Crystal; Symmetry; System; Theory; E_form of the lowest-energy stoichiometric antisite pair [eV]
ε-FeSi; P213; -; DFT-r2SCAN; 2.26
cubic Nd3Ni6Ga2; Im-3m; -; DFT-r2SCAN; 1.00
L21 Mn2TiSi; -; elements: metals; DFT-r2SCAN; 1.26